First-principles data

Formula; Theory; Energy per unit interface area [J m⁻²]
Ti2N/AlN (000-1) contact; r2SCAN; 1.11
Rh2P on GaN(0001); r2SCAN; 2.31
ScZn/InP (100) contact; r2SCAN; -0.90
NbIr3 on diamond(001); r2SCAN; 4.62
ScCu/GaAs (100) contact; r2SCAN; -0.72
LaS/3C-SiC (100) contact; r2SCAN; 1.97
Er2Pt/InGaAs2 (001) contact; r2SCAN; -1.89
TaC/GaN (0001) contact; r2SCAN; -0.19
Cr3Si/Cd2SeTe (110) contact; r2SCAN; 2.26
NiAl on H-terminated diamond(111); r2SCAN; 0.90
Er3Si5/InGaAs2 (110) contact; r2SCAN; 0.154
NiB on AlGaAs2(001); r2SCAN; 0.98
Lu/β-Ga2O3 (-201) contact; r2SCAN; -8.90
NiSi/Ge (111) contact; r2SCAN; 0.978
HfAl3 on AlN(0001); r2SCAN; 1.75
LaSn3 on GaSb(001); r2SCAN; 0.02
IrGe/AlGaN2 (0001) contact; r2SCAN; 1.73
MoIr3 on O-terminated diamond(001); r2SCAN; 0.40